- CaSc₃Al₈ (R3m): r2SCAN energy above hull 28 meV/atom, cohesive energy 4.04 eV/atom, states at Fermi level 0.66 per eV per atom, unenhanced Sommerfeld coefficient 18.7 mJ/(mol K²), density 2.89 g/cm³